Calculated properties

Calculations on hexagonal Sc<sub>3</sub>MnIn<sub>3</sub>Ge<sub>2</sub> [P-62m] with DFT-r2SCAN yield a Sc 3d projected DOS at the Fermi level (states/eV per Sc atom) of 0.74, a Mn 3d projected DOS at the Fermi level (states/eV per Mn atom) of 0.77, an In 5s projected DOS at the Fermi level (states/eV per In atom) of 0.017, an In 5p projected DOS at the Fermi level (states/eV per In atom) of 0.12, a Ge 4s projected DOS at the Fermi level (states/eV per Ge atom) of 0.010 and a Ge 4p projected DOS at the Fermi level (states/eV per Ge atom) of 0.15.
Calculations on monoclinic CsPbTaO<sub>4</sub> [P2<sub>1</sub>/m] with r²SCAN+rVV10 yield a mean atomic volume of 20.7 Å^3/atom.
With DFT-r2SCAN, we obtain for Y2CuP2 [P63/mmc] a mean atomic volume of 19.4 Å^3/atom.
Calculations on trigonal SnGeSiO<sub>6</sub> [P312] with DFT-HSE06 yield a computed band gap E<sub>g</sub> of 4.21 eV.
Calculations on orthorhombic Hf<sub>2</sub>Mn<sub>2</sub>Zn [Immm] with DFT-PBEsol yield an enthalpy of formation of -0.10 eV atom⁻¹.
Calculations on the Ag 3d core level of tetragonal Ag<sub>2</sub>MgSnS<sub>4</sub> [I-4] (reference: silver, in space group 225) with DFT-r2SCAN yield a binding energy below the valence band edge of 367.14 eV, a core-level binding energy shift of -1.16 eV, an initial-state core-level shift of -2.15 eV and a relaxation contribution to the binding energy shift of 0.99 eV.
Calculations on cubic Ra<sub>2</sub>CaReO<sub>6</sub> [Fm-3m] with DFT-r2SCAN yield a mean Bader basin volume V<sub>Bader</sub> of Ra of 25.4 Å^3, a mean Bader basin volume V<sub>Bader</sub> of Ca of 11.0 Å^3, a mean Bader basin volume V<sub>Bader</sub> of Re of 9.2 Å^3 and a mean Bader basin volume V<sub>Bader</sub> of O of 13.5 Å^3.
With DFT-r2SCAN, we obtain for a neutral O vacancy in Li2TaNbO6 [P4mm] (site 1a at 0 0 0.71, O-rich) (remark: Another defect let the crystal relax to a form that is 6 meV per atom lower, so the crystal is unstable at 0 K, and these numbers are for the undistorted form) a formation energy before relaxation of 6.49 eV.
With DFT-r2SCAN, we obtain for Ca5Si7 [P-62m] an ε<sub>2</sub>^inter(3 eV) of 15 and an ε<sub>2</sub>^inter(5 eV) of 8.5.
With DFT-r2SCAN, we obtain for cubic ScPdZn<sub>4</sub> [F-43m] a magnetic moment of 0.07 μB/atom.
With DFT-r2SCAN, we obtain for monoclinic NaLa<sub>2</sub>IrO<sub>6</sub> [P2<sub>1</sub>/c] a sodium phonon band centre of 260 1/cm, a lanthanum phonon band centre of 122 1/cm, an iridium phonon band centre of 191 1/cm and an oxygen phonon band centre of 396 1/cm.
Calculations on MgZrIrAl [F-43m] with DFT-r2SCAN (remark: without LO-TO splitting) yield a top zone-centre optical mode of 338 1/cm.
With r²SCAN+rVV10, we obtain for monoclinic Cs<sub>2</sub>CdPH [P2<sub>1</sub>/m] a magnitude of the H quadrupole coupling constant of 0.030 MHz and a highest ν<sub>NQR</sub>(H) of 0.023 MHz.
With DFT-HSE06, we obtain for orthorhombic KLi<sub>2</sub>F<sub>3</sub> [Immm] (under biaxial strain of -1.6% in the (010) plane) a lowest q = 0 optical phonon frequency ν<sub>opt</sub> (minus sign if imaginary) of 93.26 1/cm.
Calculations on hexagonal Fe<sub>2</sub>Au<sub>3</sub>Ge [P6<sub>3</sub>/mmc] with r²SCAN-L yield an average DOS within approximately ±0.4 eV of the Fermi level of 0.735 states/eV per atom, a spin polarisation near the Fermi level of -58.23 % and a maximum local spin moment of 3.105 μ_B.
Calculations on monoclinic VSbS<sub>4</sub> [C2/m] with r²SCAN+rVV10 yield a V<sub>zz</sub> at the V nucleus of -7.29 ×10²¹ V/m², a η<sub>Q</sub>(V) of 0.36, a magnitude of the V quadrupole coupling constant of 9.17 MHz, a highest ν<sub>NQR</sub>(V) of 1.94 MHz, a V<sub>zz</sub> at the Sb nucleus of -3.37 ×10²¹ V/m² and a η<sub>Q</sub>(Sb) of 0.61.